α-Ag<sub>3</sub>VO<sub>4</sub> by r²SCAN => highest polar LO phonon frequency 827 cm⁻¹
Aurivillius-phase SrBi<sub>2</sub>Ta<sub>2</sub>O<sub>9</sub> (Cmc2<sub>1</sub>, No. 36) by r²SCAN => highest polar LO phonon frequency 922 cm⁻¹
WMoSe<sub>3</sub>S (P-6m2, No. 187) by r2SCAN and r2SCAN+rVV10 => highest polar LO phonon frequency 423 cm⁻¹
KNd<sub>2</sub>CuS<sub>4</sub> (Cmcm, No. 63) by r²SCAN => highest polar LO phonon frequency 326 cm⁻¹